compound; symmetry; method; result
SnVSe4; #10; PBE+D3(BJ); "volume of the unit cell 134.1 Å³; number of formula units Z 1"
TlCu6Ni30Ta6Te6; #65; r²SCAN+rVV10; "volume of the unit cell 1454 Å³; number of formula units Z 2; volume per atom 14.84 Å³"
CaPS3; #148; rVV10; "cell volume (hexagonal axes) 712.2 Å³; number of formula units Z 6"
ZrSe; #194; SevenNet-0 (machine-learned potential); unit cell volume (Z = 2) 82.18 Å³